Simulation summary

| compound | space group | theory | result |
|---|---|---|---|
| LiLu₂Ru | Fm3̄m, No. 225 | r2SCAN+rVV10 | volume of the conventional unit cell (Z = 4) 305.0 Å³; volume per atom 19.06 Å³ |
| K₂ThSnSeS₃ | Pm, No. 6 | PET-OMat-S (machine-learned potential) | cell volume (Z = 1) 235.8 Å³ |
| CsRbI₈ | Pc, No. 7 | DFT-PBE | cell volume V 1040 Å³; number of atoms in the cell 20 |
| ScZr₂N₃ | P3̄m1, No. 164 | DFT (r2SCAN) | unit cell volume 71.10 Å³; number of formula units Z 1 |
| TlLa2I2 | P-3m1 | r2SCAN+rVV10 | volume of the conventional unit cell (Z = 1) 195.5 Å³ |
| Cu₄In₄Te₃SeS₄ | P1, No. 1 | vdW-DF2 | unit cell volume 450.2 Å³; number of formula units Z 1; volume per atom 28.14 Å³ |
| MoWC₂ | P1̄, No. 2 | hybrid DFT (HSE06) | unit-cell volume (8 atoms) 88.33 Å³ |
| GeSi₄ | R3m, No. 160 | PET-OMat-S (machine-learned potential) | cell volume (hexagonal axes) 629.5 Å³; number of formula units Z 6 |